compound & space group & case & functional & result & experimental value \\
\hline
hexagonal GeMnNi & P6$_{3}$/mmc & - & DFT-r2SCAN & ρ 7.89 g/cm³; cohesive energy (E$_{coh}$) 4.21 eV per atom; total DOS at the Fermi energy 0.31 per eV per atom & - \\
orthorhombic FeNi$_{2}$Pt$_{2}$Th & Pmma & - & DFT-r2SCAN & ρ 13.78 g/cm³; E$_{compound}$ − E$_{competing}$ phases 51 meV/atom; cohesive energy (E$_{coh}$) 5.89 eV per atom; total DOS at the Fermi energy 0.58 per eV per atom & - \\
trigonal KPt$_{2}$S$_{6}$Sc & P-31m & - & r²SCAN+rVV10 & ρ 4.55 g/cm³; E$_{compound}$ − E$_{competing}$ phases 65 meV/atom; cohesive energy (E$_{coh}$) 4.61 eV per atom & - \\
orthorhombic BeH$_{4}$Mg & Cmcm & - & DFT-r2SCAN & ρ 1.16 g/cm³; E$_{compound}$ − E$_{competing}$ phases 13 meV/atom; cohesive energy (E$_{coh}$) 2.64 eV per atom & - \\
orthorhombic GaHf$_{2}$Zn$_{3}$Zr$_{2}$ & Fmmm & - & DFT-r2SCAN & ρ 9.23 g/cm³; E$_{compound}$ − E$_{competing}$ phases 79 meV/atom; cohesive energy (E$_{coh}$) 4.24 eV per atom; total DOS at the Fermi energy 0.54 per eV per atom & - \\
tetragonal Ag$_{2}$HgI$_{4}$ & - & - & DFT-PBE & ρ 5.47 g/cm³; E$_{compound}$ − E$_{competing}$ phases -6 meV/atom; cohesive energy (E$_{coh}$) 1.79 eV per atom & density 6.02 g/cm³ \\
SrAl2Si2 & P4/nmm & - & DFT-r2SCAN & ρ 3.15 g/cm³; cohesive energy (E$_{coh}$) 3.89 eV per atom; total DOS at the Fermi energy 0.314 per eV per atom & - \\
Sm$_2$O$_2$Se & P-3m1, no. 164 & - & DFT-r2SCAN & ρ 7.31 g/cm³; E$_{compound}$ − E$_{competing}$ phases -114 meV/atom & - \\
NaBaHO & P4/mmm & - & DFT-r2SCAN & ρ 3.89 g/cm³; E$_{compound}$ − E$_{competing}$ phases 82 meV/atom; cohesive energy (E$_{coh}$) 3.51 eV per atom & - \\
orthorhombic NiSi$_{3}$Zr & Cmmm & - & DFT-r2SCAN & ρ 5.20 g/cm³; E$_{compound}$ − E$_{competing}$ phases -1 meV/atom; cohesive energy (E$_{coh}$) 5.50 eV per atom; total DOS at the Fermi energy 0.20 per eV per atom & - \\
monoclinic KNaO$_{6}$V$_{2}$ & C2/c & - & DFT-r2SCAN & ρ 2.91 g/cm³; E$_{compound}$ − E$_{competing}$ phases -13 meV/atom; cohesive energy (E$_{coh}$) 5.37 eV per atom & - \\
tetragonal Ge$_{2}$La$_{2}$Sc & P4/mbm & - & DFT-r2SCAN & ρ 5.92 g/cm³; E$_{compound}$ − E$_{competing}$ phases 61 meV/atom; cohesive energy (E$_{coh}$) 4.81 eV per atom; total DOS at the Fermi energy 0.53 per eV per atom & - \\
tetragonal B$_{2}$Ir$_{5}$Sc$_{3}$ & P4/mbm & - & DFT-r2SCAN & ρ 13.29 g/cm³; cohesive energy (E$_{coh}$) 6.97 eV per atom; total DOS at the Fermi energy 0.14 per eV per atom & - \\
trigonal Li$_{2}$N$_{2}$Th & P-3m1 & - & DFT-r2SCAN & ρ 7.00 g/cm³; E$_{compound}$ − E$_{competing}$ phases -114 meV/atom; cohesive energy (E$_{coh}$) 4.95 eV per atom & Li2N2Th (P-3): density 6.98 g/cm³ (X-ray density) \\
cubic Be$_{2}$CuPt & Fm-3m & - & DFT-PBEsol & ρ 10.99 g/cm³; total DOS at the Fermi energy 0.30 per eV per atom & - \\
tetragonal AsBeRu$_{4}$Ta$_{2}$ & P4/mmm & - & DFT-r2SCAN & ρ 12.46 g/cm³; cohesive energy (E$_{coh}$) 6.32 eV per atom; total DOS at the Fermi energy 0.51 per eV per atom & - \\
PdGa5 & I4/mcm & - & DFT-r2SCAN & ρ 7.36 g/cm³; E$_{compound}$ − E$_{competing}$ phases 12 meV/atom; cohesive energy (E$_{coh}$) 3.27 eV per atom; total DOS at the Fermi energy 0.20 per eV per atom & - \\
RbGeCl3 & P21/m & - & r²SCAN+rVV10 & ρ 2.97 g/cm³; E$_{compound}$ − E$_{competing}$ phases -28 meV/atom; cohesive energy (E$_{coh}$) 3.33 eV per atom & - \\
monoclinic CaCu$_{2}$P$_{2}$ & C2/m & non-spin-polarized & DFT-r2SCAN & ρ 4.89 g/cm³; total DOS at the Fermi energy 0.153 per eV per atom & - \\
SrRuP & P213 & - & DFT-PBE & ρ 5.61 g/cm³; E$_{compound}$ − E$_{competing}$ phases 169 meV/atom; cohesive energy (E$_{coh}$) 4.62 eV per atom; total DOS at the Fermi energy 1.07 per eV per atom & - \\
monoclinic FeO$_{4}$P & Cc & - & r²SCAN+U & ρ 2.48 g/cm³; E$_{compound}$ − E$_{competing}$ phases 30 meV/atom & FeO4P (α, trigonal, P3121): density 3.02 g/cm³ \\
rhombohedral Be$_{6}$F$_{17}$K$_{3}$Li$_{2}$ & R3 & - & r²SCAN+rVV10 & ρ 2.55 g/cm³; E$_{compound}$ − E$_{competing}$ phases 41 meV/atom; cohesive energy (E$_{coh}$) 4.97 eV per atom & - \\
monoclinic Na$_{3}$O$_{6}$Ru$_{2}$ & Cm & - & DFT-r2SCAN & ρ 4.42 g/cm³; cohesive energy (E$_{coh}$) 4.42 eV per atom; total DOS at the Fermi energy 0.128 per eV per atom & - \\
NaMnGa2As & P4/nmm & - & DFT-PBE & ρ 4.89 g/cm³; E$_{compound}$ − E$_{competing}$ phases 100 meV/atom; cohesive energy (E$_{coh}$) 2.85 eV per atom; total DOS at the Fermi energy 0.37 per eV per atom & - \\